First-principles data

C24H26Co (space group P-1) | r2SCAN+rVV10 shifted to the HSE06 gap | calculated onset above band gap 0.05 eV | onset of direct absorption at 10 per μm 3.57 eV | direct absorption at 589 nm 0.00 per μm | efficiency of an ideal solar cell 0.5 μm thick by direct absorption 3.9 %
AlAuHf (space group P63/mmc), on the lattice of NbAuAl | r2SCAN | lowest optical phonon at the zone centre (negative if imaginary) 44.97 cm⁻¹
ZnMgNI (space group Pnma), at 600 K | r2SCAN | frequency below which heat is carried (50%) 48 cm-1 | frequency below which heat is carried (90%) 350 cm-1
ZnWN2 (space group P63mc) | r2SCAN | formation energy -0.44 eV/atom
TiVRhIn (space group F-43m) | r2SCAN | magnetisation 0.55 T
PtCoO2(0001) [R-3m] deposited on Pd3Sn(111) [Pm-3m] | r2SCAN+rVV10 | work of separation 4.62 J/m² | shortest distance across 2.77 Å | contact potential 0.508 eV
SiTe4 (space group P-4) | diffusion Monte Carlo on cohesion (with LDA's fixed nodes, against r2SCAN) | correction by diffusion Monte Carlo to the cohesive energy 0.07 eV per atom
Hg2La (space group P6/mmm) | r2SCAN | shear modulus 24.5 GPa | Young's modulus 64.4 GPa | Poisson ratio 0.31 | density 11.3 g/cm³ | hydrostatic bulk modulus 50.4 GPa | universal anisotropy index 1.3
C8H12BrNO3 (space group P1) | r2SCAN + spin-orbit coupling | valence spin splitting 0.00 meV | conduction spin splitting 0.00 meV
C4H9NO2Se (space group P-1) | HSE06+BSE | binding energy of the lowest direct exciton 2.009 eV | energy of the lowest bright exciton 4.228 eV | refractive index at 589 nm with excitons 1.832
alpha-Na3PS4 | r2SCAN | highest polar longitudinal frequency 562 cm-1
NiTi2 (space group I4/mmm), +1.2% biaxial strain in the (001) plane | r2SCAN | strain normal to the (001) plane -1.409 %
V2Ni (space group Fmmm) | PBEsol | lowest optical phonon at the zone centre (negative if imaginary) 140.9 cm⁻¹
Al3GaSb3As (space group Pmm2), +1.5% biaxial strain in the (100) plane | PBEsol | volume 28.0 Å³/atom
ZnLiKSe2 (space group I-4m2) | PET-OMAD-S (machine-learned potential) | formation energy -1.06 eV/atom
TlCoTiS3 (space group P21/m) | r2SCAN | energy above hull 0.0 meV/atom | cohesive energy 4.39 eV/atom | density 5.44 g/cm³ | formation energy with spin-orbit coupling -0.971 eV/atom
IrNi3La2Si4 (space group P4mm) | r2SCAN | resistivity times mean free path along worst axis 42.7 ×10⁻¹⁶ Ω m²
AgRhLa3 (space group Pnma) | r2SCAN | field gradient Vzz (Rh) 18.9 ×10²¹ V/m² | field gradient's asymmetry (Rh) 0.11 | field gradient Vzz (Ag) 5.14 ×10²¹ V/m² | field gradient's asymmetry (Ag) 0.76
Hf4GeC2S (space group P-6m2) | r2SCAN+rVV10 | volume 15.2 Å³/atom
Zn3MgSc2 (space group P-3m1) | r2SCAN | wavelength (dip in reflectance) 460 nm | reflectance (dip in reflectance) 45 %
ScBi3S6 (space group P21/m) | HSE06 | calculated band gap 1.53 eV
AgTlTe (space group Pnma), Ag self-interstitial | DD-RSH-CAM | transition level above valence band (+1/0) 1.07 eV | transition level below conduction band (+1/0) 0.00 eV
ZnY2Ge (space group P21/m) | r2SCAN | mean field temperature 127 K | Curie Weiss temperature 127 K | magnon bandwidth 285 meV
Mn2Hf3S8 (space group C2/m) | r2SCAN | shear modulus 29.2 GPa | Young's modulus 75.5 GPa | Poisson ratio 0.29 | density 5.37 g/cm³ | hydrostatic bulk modulus 56.4 GPa | universal anisotropy index 1.3